Computed values

Within DFT (r2SCAN), In2AlN3 (space group Cmc21) (at 300 K) is found to have a κ_L of 50 W/m-K, a lattice thermal conductivity without isotope scattering of 50 W/m-K, a lattice contribution to the thermal conductivity with 100 nm grains of 14 W/m-K, a lattice heat diffusivity of 23 mm²/s, an isochoric heat capacity per unit volume of 2.20 MJ/(m³ K) and a heat-capacity-weighted anharmonic linewidth-to-frequency ratio in percent of 0.37.

Within r2SCAN+rVV10, In3AgP2Se2 (space group P-4m2, No. 115) (at 300 K) is found to have a κ_L of 1.6 W/m-K, a lattice thermal conductivity without isotope scattering of 1.6 W/m-K, a lattice contribution to the thermal conductivity with 100 nm grains of 1.3 W/m-K, a lattice heat diffusivity of 1.1 mm²/s, an isochoric heat capacity per unit volume of 1.46 MJ/(m³ K) and a heat-capacity-weighted anharmonic linewidth-to-frequency ratio in percent of 4.4.

HfTe3 (space group P21/m, No. 11) (at 600 K) was studied in r2SCAN+rVV10 (remark: metallic, and in good metals electrons carry most of the heat; by r2SCAN, their part is 6.1 W/(m K) at 300 K; the lattice part leaves out scattering by electrons, so may be too high), where its κ_L equals 1.8 W/m-K, its lattice thermal conductivity without isotope scattering equals 1.8 W/m-K, its lattice contribution to the thermal conductivity with 100 nm grains equals 1.5 W/m-K, its lattice heat diffusivity equals 1.3 mm²/s, its isochoric heat capacity per unit volume equals 1.41 MJ/(m³ K) and its heat-capacity-weighted anharmonic linewidth-to-frequency ratio in percent equals 3.3.

Within DFT (r2SCAN), Cu3In2(PO4)4 (space group P21/c) (at 600 K) is found to have a κ_L of 2.3 W/m-K, a lattice thermal conductivity without isotope scattering of 2.3 W/m-K, a lattice contribution to the thermal conductivity with 100 nm grains of 1.8 W/m-K, a lattice heat diffusivity of 0.75 mm²/s, an isochoric heat capacity per unit volume of 3.05 MJ/(m³ K) and a heat-capacity-weighted anharmonic linewidth-to-frequency ratio in percent of 4.1.

BaCaZnAs2 (space group Cmc21) (at 600 K) was studied in r2SCAN+rVV10, where its κ_L equals 1.2 W/m-K, its lattice thermal conductivity without isotope scattering equals 1.2 W/m-K, its lattice contribution to the thermal conductivity with 100 nm grains equals 0.98 W/m-K, its lattice heat diffusivity equals 0.76 mm²/s, its isochoric heat capacity per unit volume equals 1.56 MJ/(m³ K) and its heat-capacity-weighted anharmonic linewidth-to-frequency ratio in percent equals 4.0.

Within DFT (r2SCAN), Mg2ScTaO6 (space group R3) (at 600 K) is found to have a κ_L of 4.1 W/m-K, a lattice thermal conductivity without isotope scattering of 4.1 W/m-K, a lattice contribution to the thermal conductivity with 100 nm grains of 3.1 W/m-K, a lattice heat diffusivity of 1.2 mm²/s, an isochoric heat capacity per unit volume of 3.48 MJ/(m³ K) and a heat-capacity-weighted anharmonic linewidth-to-frequency ratio in percent of 3.6.

Within DFT (r2SCAN), Li4OsH6 (space group R-3c) (at 300 K) is found to have a κ_L of 4.2 W/m-K, a lattice thermal conductivity without isotope scattering of 4.3 W/m-K, a lattice contribution to the thermal conductivity with 100 nm grains of 3.5 W/m-K and an isochoric heat capacity per unit volume of 2.54 MJ/(m³ K).

Within r2SCAN+rVV10, MnBaSbF (space group P4/nmm, No. 129) (at 300 K) is found to have a κ_L of 5.8 W/m-K, a lattice thermal conductivity without isotope scattering of 5.9 W/m-K, a lattice contribution to the thermal conductivity with 100 nm grains of 3.9 W/m-K, a lattice heat diffusivity of 3.6 mm²/s, an isochoric heat capacity per unit volume of 1.63 MJ/(m³ K) and a heat-capacity-weighted anharmonic linewidth-to-frequency ratio in percent of 1.2.

MnGa2Se4 (space group I-42m) (at 300 K) was studied in DFT (r2SCAN), where its lattice thermal conductivity along the a axis equals 10 W/m-K, its κ_lat (b axis) equals 10 W/m-K and its lattice thermal conductivity κ_l in the c direction equals 5.9 W/m-K.